formula & symmetry & theory & result \\
\hline
RbY2CuS4 & Cmcm & r²SCAN+rVV10 & total spin moment 0.00 μB per formula unit \\
TaCoGe & F-43m & r²SCAN & magnetic moment 0.00 μB per formula unit \\
CaTa₃Ru₄ & Im3̄m & r²SCAN & total magnetic moment per formula unit 0.00 μB \\
Eu₇F₁₂Cl₂ & P6̄ & PBE+U & net moment per formula unit 48.99 μB \\